First-principles data

Compound & Space group & Case & Method & Remark & Result \\
\hline
monoclinic HgMg2Te3 & Cc & wavelength: 355, thickness: 2000, diameter: 80, bias: 5, gap: HSE06, bands: semilocal, electron mobility: 380 & AMSET (on r2SCAN's bands) & with an input set by hand & hole mobility in the photodiode 17.0 cm2/V·s \\
As2S3 & P-1 & - & r2SCAN+rVV10 & - & calculated monolayer band gap 2.56 eV; calculated minimum vertical band gap of the free-standing layer 2.59 eV \\
tetragonal InGd2Ge2 & P4/mbm & - & DFT-r2SCAN & - & Fermi-level DOS projected onto Gd 5d orbitals (per eV per Gd atom) 0.58; Fermi-level DOS projected onto Gd 4f orbitals (per eV per Gd atom) 0.076; Fermi-level DOS projected onto In 5s orbitals (per eV per In atom) 0.25; Fermi-level DOS projected onto In 5p orbitals (per eV per In atom) 0.23; Fermi-level DOS projected onto Ge 4s orbitals (per eV per Ge atom) 0.069; Fermi-level DOS projected onto Ge 4p orbitals (per eV per Ge atom) 0.23 \\
monoclinic TiS2O6 & P2_1/c & - & r2SCAN+U & - & average Bader volume per Ti atom 6.9 Å^3; average Bader volume per S atom 12.1 Å^3; average Bader volume per O atom 14.7 Å^3 \\
orthorhombic AlAuCa & Pnma & - & DFT-r2SCAN & - & formation enthalpy -0.75 eV per atom \\
β-GaO2H & Pmn2_1 & - & HSE06 with spin-orbit coupling where it matters, over all directions & - & average electron effective mass 0.32 m_e \\
BaOs2O6 & P-31m & - & HSE06 fit to orders, Monte Carlo & classical, and 647 K with the quantum factor & Néel point from a fit to magnetic orders with the HSE06 hybrid functional 387 K \\
monoclinic AmAl2Br8 & P2/c & - & r2SCAN+rVV10 & - & electric field gradient Vzz at Al -0.49 ×10²¹ V/m²; asymmetry parameter of the electric field gradient at Al 0.15; Al quadrupolar coupling constant CQ (absolute value) 1.74 MHz; maximum aluminum nuclear quadrupole resonance (NQR) frequency 0.518 MHz \\
trigonal CsNpAs2O8 & P-3 & - & r2SCAN+U & - & Np-projected spin moment magnitude from a calculation with spin-orbit coupling 1.74 μ_B; total spin magnetic moment with spin-orbit coupling 1.90 μB per formula unit \\
hexagonal GaPtMn & P6_3/mmc & - & DFT-r2SCAN & - & volume-normalized absorption cross section of a small nanosphere in water (400–700 nm) 21 μm²/μm³; volume-normalized absorption cross section of a small nanosphere in water (700–1350 nm) 6.9 μm²/μm³ \\
La4As2S9 & Pbcn & - & r2SCAN+rVV10 & - & energy above the convex hull 0.0 meV atom⁻¹; cohesive energy 5.16 eV per atom; D_calc 4.39 g cm⁻³ \\
Ti3Ta2NbC6 & C2/m & - & DFT-r2SCAN & - & interband ε2 at 0.5 eV 21; interband ε2 at 0.75 eV 9.5; interband ε2 at 1 eV 7.2; interband ε2 at 1.25 eV 7.0; interband ε2 at 1.5 eV 7.5; interband ε2 at 2 eV 7.1 \\
monoclinic DyP5 & P2_1/m & (010) surface, terminated by half a plane of DyP over P & DFT-r2SCAN & - & out-of-plane displacement of outer dysprosium atoms (positive away from the slab centre) -0.57 Å; out-of-plane displacement of outer phosphorus atoms (positive away from the slab centre) 0.23 Å \\
hexagonal Zn2Cu3Mg & P6_3/mmc & - & DFT-r2SCAN & - & B0 101 GPa \\
tetragonal TiHfCa3O7 & I4mm & under 4 GPa pressure & DFT-r2SCAN & - & hole conductivity effective mass (directional harmonic mean) 1.334 m_e \\
KBi3O4Cl2 & Cmcm & - & DFT-r2SCAN & - & effective mass of holes in the c direction 2.0 m_e; hole effective mass along b 2.2 m_e; mh* along a 3.1 m_e \\
cubic Np3Te4 & I-43d & - & r2SCAN+rVV10 & - & spontaneous magnetization 0.72 T; P(EF) 99 % \\
orthorhombic Be2CdSe3 & Fdd2 & Va_Be defect, Wyckoff position 8a (0, 0, 0.5) & DFT-HSE06 & further charges may be stable & charge-state transition level (1−/2−) referenced to the VBM 0.83 eV; charge-state transition level (1−/2−) under the CBM 2.52 eV \\
melt-quenched amorphous 58.7In2O3·41.3MgO & - & - & r2SCAN+rVV10 & a learned potential made the glass & average Born dynamical charge of indium 3.18 e; average Born dynamical charge of magnesium 2.06 e; average Born dynamical charge of oxygen -2.11 e \\
tetragonal ZnCd2Hg2Se5 & I-4m2 & (1110) surface, terminated by ZnCd2Hg2Se5 over ZnCd2Hg2Se5, from the bulk band edges & DFT-HSE06 & - & E_vac − E_CBM 5.12 eV \\
trigonal Ni2IrV2Si4 & P3m1 & -1% [0001] uniaxial strain & vdW-DF-C09 & - & magnetic moment 0.16 μB per atom \\
trigonal AlGaPt4Y2 & P-3m1 & - & DFT-r2SCAN & - & B0 139 GPa \\
tetragonal AuPd14Cr & P4/mmm & - & DFT-r2SCAN & - & magnetic moment 0.01 μB per atom \\
triclinic C12H28O4P2PtS4 & P-1 & - & r2SCAN+rVV10 & - & 44 component of the elastic stiffness tensor in Voigt notation 9.2 GPa; 55 component of the elastic stiffness tensor in Voigt notation 3.8 GPa; 66 component of the elastic stiffness tensor in Voigt notation 2.1 GPa; 14 component of the elastic stiffness tensor in Voigt notation -1.0 GPa; 15 component of the elastic stiffness tensor in Voigt notation -1.0 GPa; 16 component of the elastic stiffness tensor in Voigt notation 1.5 GPa \\